Formula; Space group; System; measured; Functional; Result
tetragonal HfO₂; -; -0.5% (001) biaxial strain; unstrained HfO2 (phase not stated): electronic permittivity = 4 (refractive index squared); DFT (PBEsol); mean high-frequency relative permittivity 5.130
AlY₃O₆; R3, No. 146; -; -; HSE06@PBE; computed minimum direct band gap 6.357 eV